Calculated properties

Ti2Ni3Pt4 in C2/m by r²SCAN => formation energy -0.66 eV/atom
VCo in P4/nmm, #129 by RPA@PBEsol (remark: doubtful: it includes the strain energy of another functional's geometry) => formation energy -0.11 eV/atom
LiTl2ZnCl5 in Cmc2_1, #36 by r2SCAN+rVV10 => formation energy -1.48 eV/atom
Na3InN2 in Ia-3, #206 by SCAN => formation energy -0.03 eV/atom
SrGa3Al in I4mm, #107 by PET-OMAD-S (machine-learned potential) => formation energy -0.38 eV/atom
SrTi3O7 in P2_1/m, #11 by r²SCAN => formation energy -3.42 eV/atom
HfZrTi2V2Ru2 in P-4m2, #115 by SevenNet-l3i5 (machine-learned potential) (remark: not the ground state) => formation energy -0.32 eV/atom
Ti4AuB7 in P-3m1, #164 by r²SCAN => formation energy -1.01 eV/atom
Cu4MnSe4 in P-43m, #215 by r²SCAN => formation energy -0.34 eV/atom
Rb5AuI4 in I4/mmm, #139 by r2SCAN+rVV10 => formation energy -1.39 eV/atom
Sr6PtCu in P-31c by r²SCAN => formation energy -0.28 eV/atom
SmTeF in P4/nmm by GGA-PBEsol => formation energy -2.49 eV/atom
Y7Ru2Se2 in Imm2, #44 by r²SCAN => formation energy -0.92 eV/atom
NbRhCu4 in F-43m, #216 by r2SCAN-L => formation energy -0.12 eV/atom
Sc4N in P-3m1, #164 by r²SCAN => formation energy -0.83 eV/atom
MgAlGe in Pnma, #62 by r²SCAN => formation energy -0.08 eV/atom
NbVO4 in P2_1/c, #14 by r2SCAN+U => formation energy -2.83 eV/atom
ScLaRu2Sn2 in P4mm, #99 by LDA => formation energy -0.52 eV/atom
vacancy-ordered double perovskite Rb2HfCl6 in Fm-3m by LDA (remark: doubtful: it includes the strain energy of another functional's geometry) => formation energy -2.17 eV/atom
Ga3B2Sb5 in Imm2, #44 by r2SCAN+rVV10 (remark: doubtful: it includes the strain energy of another functional's geometry) => formation energy 0.10 eV/atom
CaLa2As2Te in P3m1 by r2SCAN+rVV10 => formation energy -1.82 eV/atom
Hf2GaP in P6_3/mmc, #194 by r2SCAN-L => formation energy -0.84 eV/atom
SrAu4Sn in F-43m, #216 by PET-OMat-S (machine-learned potential) => formation energy -0.44 eV/atom
HfTa2TeO10 in I-4m2 by HSE => formation energy -2.44 eV/atom